First-principles data

AgCu6Mo5O24V (P1) | r2SCAN+U | minimum vanadium–oxygen bond distance d_min: 1.62 Å | minimum molybdenum–oxygen bond distance d_min: 1.71 Å | minimum copper–oxygen bond distance d_min: 1.90 Å | minimum silver–oxygen bond distance d_min: 2.23 Å
NdCl3·6H2O (P2/c) | r2SCAN+rVV10 | minimum oxygen–hydrogen bond distance d_min: 0.97 Å | minimum hydrogen–chlorine bond distance d_min: 2.12 Å | minimum neodymium–oxygen bond distance d_min: 2.43 Å
Ge2Pt7Sb (I4/mmm) | DFT-r2SCAN | minimum platinum–germanium bond distance d_min: 2.52 Å | minimum platinum–antimony bond distance d_min: 2.81 Å
K2S2O8 (P-1) | DFT-r2SCAN | minimum sulfur–oxygen bond distance d_min: 1.44 Å | nearest-neighbour spacing d(O–O): 1.49 Å | minimum potassium–oxygen bond distance d_min: 2.74 Å
O4TaV (P2/c) | r2SCAN+U | minimum tantalum–oxygen bond distance d_min: 1.90 Å | minimum vanadium–oxygen bond distance d_min: 2.00 Å
CoFe3 (P-1) | DFT-r2SCAN | minimum iron–cobalt bond distance d_min: 2.44 Å | nearest-neighbour spacing d(Fe–Fe): 2.44 Å
Ca7Cu3 (P63mc) | DFT-r2SCAN | minimum calcium–copper bond distance d_min: 2.95 Å
BaPdSe3Y (P21/m) | r2SCAN+rVV10 | minimum palladium–selenium bond distance d_min: 2.47 Å | minimum yttrium–selenium bond distance d_min: 2.85 Å | minimum barium–selenium bond distance d_min: 3.27 Å